At the r²SCAN+rVV10 level, RbNpSeS in R3m shows a theoretical Eg^SOC of 0.39 eV. According to DFT (r2SCAN), HfTi2AlN in P4/mmm has a theoretical Eg^SOC of 0.00 eV. According to hybrid DFT (HSE06), Pd3TlH in Pm-3m has a theoretical Eg^SOC of 0.00 eV. At the hybrid DFT (HSE06) level, the random-alloy phase of ZnTe0.756S0.244 in F-43m shows a theoretical Eg^SOC of 1.94 eV, a theoretical band gap bowing parameter of 2.35 eV and a bowing parameter with spin-orbit coupling of 2.41 eV. At the DFT (r2SCAN) level, BaPdSn2 in Cmcm shows a theoretical Eg^SOC of 0.00 eV. At the hybrid DFT (HSE06) level, LaBi4Fe5O15 in P1 shows a theoretical Eg^SOC of 3.21 eV. According to DFT (r2SCAN), ZrTaC2 in P4/mmm has a theoretical Eg^SOC of 0.00 eV. According to DFT (r2SCAN), Sr2TaIr4Ge3 in P-4m2 has a theoretical Eg^SOC of 0.00 eV. According to hybrid DFT (HSE06), Cs2Cu2ThS4 in C2/m has a theoretical Eg^SOC of 2.09 eV and a decomposition energy ΔEd (compound minus competing phases) of 26 meV per atom. At the hybrid DFT (HSE06) level, Au2F in P4/nmm shows a theoretical Eg^SOC of 0.00 eV. According to hybrid DFT (HSE06), a random alloy of CuIn0.875B0.125S2 in I-42d has a theoretical Eg^SOC of 1.37 eV. At the DFT (r2SCAN) level, Au3Zn2 in Fdd2 shows a theoretical Eg^SOC of 0.00 eV. At the DFT (r2SCAN) level, BaIn6Sn in P4/mmm shows a theoretical Eg^SOC of 0.00 eV. According to hybrid DFT (HSE06), Sr6Sn2Si in P-62m has a theoretical Eg^SOC of 0.00 eV. At the r²SCAN's bands with HSE06's correction to the gap (with spin-orbit coupling) level, rubidium tungstate (Rb2WO4) in C2/m (temperature: 900, carriers: electrons, doping: 19) shows a theoretical Eg^SOC of 6.17 eV. At the hybrid DFT (HSE06) level, K4La3BiO8 in R-3m shows a theoretical Eg^SOC of 3.82 eV. At the hybrid DFT (HSE06) level, the random-alloy phase of Ca0.5Sr0.5MoO4 in I4_1/a shows a theoretical Eg^SOC of 5.06 eV and a theoretical band gap bowing parameter of 0.02 eV. According to hybrid DFT (HSE06), PdMo6Te6 in C2 has a theoretical Eg^SOC of 0.00 eV. According to hybrid DFT (HSE06), the random-alloy phase of Mg0.357Zn0.643V2O6 in C2/m has a theoretical Eg^SOC of 3.92 eV, a theoretical minimum direct band gap of 3.96 eV and a theoretical band gap bowing parameter of 0.11 eV. According to hybrid DFT (HSE06), Sc6As2Te3Se in C2/m has a theoretical Eg^SOC of 0.00 eV. According to hybrid DFT (HSE06), TaNiSe3 in Ama2 has a theoretical Eg^SOC of 0.00 eV. At the hybrid DFT (HSE06) level, GeSi15C16 in Pm shows a theoretical Eg^SOC of 2.98 eV. At the DFT (r2SCAN) level, Ti4MnIr in P4/mmm shows a theoretical Eg^SOC of 0.00 eV. At the r²SCAN+rVV10 level, RbKHg2BiSb in P3m1 shows a theoretical Eg^SOC of 0.00 eV. At the DFT (r2SCAN) level, La5RhAu2 in Pbam shows a theoretical Eg^SOC of 0.00 eV. According to DFT (r2SCAN), Sr2InSn6 in Immm has a theoretical Eg^SOC of 0.00 eV. At the DFT (r2SCAN) level, Hf3SnC2 MAX phase shows a theoretical Eg^SOC of 0.00 eV. According to DFT (r2SCAN), CuHgGeF6 in C2 has a theoretical Eg^SOC of 0.00 eV. At the r²SCAN+rVV10 level, Sr3Ca2Bi3 in P6_3/mcm shows a theoretical Eg^SOC of 0.00 eV. According to DFT (r2SCAN), Ba3IrIn3 in C2/m has a theoretical Eg^SOC of 0.00 eV. At the hybrid DFT (HSE06) level, AuAsTe2 in P4/mmm shows a theoretical Eg^SOC of 0.00 eV. At the hybrid DFT (HSE06) level, Ga7AlO12 in P-1 shows a theoretical Eg^SOC of 4.38 eV.